Simulation summary

the calcium titanium fluoride CaTiF6 (Fm-3m) was studied in a model fitted to full electron-phonon transport (PBEsol, on bands fitted to HSE06's, with spin-orbit coupling), where its p-type PF_max (averaged over directions, model fitted to full electron-phonon matrix elements) equals 3.5 μW/(cm K²).